compound  symmetry  method  result
La₂Pt₃Ag₃ intermetallic  Amm2, No. 38  DFT (r2SCAN)  unit cell volume (16 atoms) 341.5 Å³; volume per atom 21.34 Å³
nickel antimonide (Ni₃Sb₄)  C2/m, No. 12  DFT-PBEsol  cell volume 255.1 Å³; number of formula units Z 2
orthorhombic K₂Mn₂(SO₄)₃  -  r2SCAN+U  unit cell volume (Z = 4) 1027 Å³
Ga5BAs6  Pmm2  GFN1-xTB (tight binding)  cell volume V 263.6 Å³; number of atoms in the cell 12
zirconium titanium oxide (ZrTiO₄)  Cmmm, No. 65  DFT (r2SCAN)  cell volume (12 atoms) 139.4 Å³; volume per atom 11.62 Å³
ScCo2  Fd-3m  DFT-PBEsol  conventional cell volume (Z = 8) 310.9 Å³
praseodymium neodymium plutonium nitride (Pr₂Nd₃PuN₆)  C2/m, No. 12  DFT (r2SCAN)  unit cell volume 406.1 Å³; number of formula units Z 2
LiTcO₄·3H₂O  P6₃mc, No. 186  r2SCAN+rVV10  unit cell volume 277.8 Å³; number of atoms in the cell 30